Computed values

formula & space group & system & theory & remark & result \\
\hline
Ta8Ru3Zn & P4/mmm & at 12 GPa & PET-OMat-S (machine-learned potential) & - & cell volume per atom 16.0 Å³/atom \\
Ge–Sb–Se glass (17 at.% Ge, 27 at.% Sb and 56 at.% Se) & - & - & r2SCAN with HSE06's shift & a learned potential made the glass & RI at 1550 nm 3.366 \\
Y5Re2O12 & C2/m & - & r²SCAN & the magnetic order is undecided & largest site-resolved magnetic moment 0.23 μ_B; magnetization 0.05 T; min(E$_{non}$-FM) − E$_{FM}$ -4 meV per magnetic atom \\
CoAuO2 & R-3m & at 600 K & r2SCAN+U & - & lattice thermal conductivity κ$_L$ 31 W m⁻¹ K⁻¹; κ$_{lat}$ without phonon-isotope scattering 31 W m⁻¹ K⁻¹; lattice contribution to the thermal conductivity with 100 nm grains 21 W m⁻¹ K⁻¹; thermal diffusivity of the lattice 8.8 mm²/s; heat capacity at constant volume (C$_v$) 3.46 MJ/(m³ K); anharmonic phonon line width in % of frequency (heat-capacity-weighted average) 1.1 \\
In$_{0.9375}$Al$_{0.0625}$As$_{0.875}$Sb$_{0.125}$/In$_{0.5625}$Al$_{0.4375}$As$_{0.5625}$Sb$_{0.4375}$ heterostructure, coherently strained to (001)-oriented GaSb & - & - & HSE06 + spin-orbit coupling & - & band offset CBM(In$_{0.5625}$Al$_{0.4375}$As$_{0.5625}$Sb$_{0.4375}$) − CBM(In$_{0.9375}$Al$_{0.0625}$As$_{0.875}$Sb$_{0.125}$) 0.664 eV; band offset VBM(In$_{0.9375}$Al$_{0.0625}$As$_{0.875}$Sb$_{0.125}$) − VBM(In$_{0.5625}$Al$_{0.4375}$As$_{0.5625}$Sb$_{0.4375}$) -0.0178 eV; calculated bandgap of In$_{0.9375}$Al$_{0.0625}$As$_{0.875}$Sb$_{0.125}$ 0.250 eV; calculated bandgap of In$_{0.5625}$Al$_{0.4375}$As$_{0.5625}$Sb$_{0.4375}$ 0.896 eV \\
LaPbTlBr$_6$ & P-31c, #163 & - & r2SCAN+rVV10 & - & average partial charge on thallium by Bader partitioning 0.73 e; average partial charge on lead by Bader partitioning 1.21 e; average partial charge on lanthanum by Bader partitioning 2.01 e; average partial charge on bromine by Bader partitioning -0.66 e \\
VBiTlCl$_6$ & P-31c, #163 & - & r2SCAN+U+rVV10 & - & effective mass of electrons in the (001) plane 2.6 m_0; c-axis electron effective mass 2.8 m_0 \\
RhRuScY & P4mm, #99 & - & r²SCAN & - & cell volume per atom 18.0 Å³/atom \\